First-principles data

AsBaMgPSr in Cmc21, #36 / r2SCAN+SOC / undoped Seebeck coefficient (a, 600 K): -537 μV/K / undoped Seebeck coefficient (a, 900 K): -404 μV/K / undoped Seebeck coefficient (b, 600 K): -348 μV/K / undoped Seebeck coefficient (b, 900 K): -249 μV/K / undoped Seebeck coefficient (c, 900 K): -36 μV/K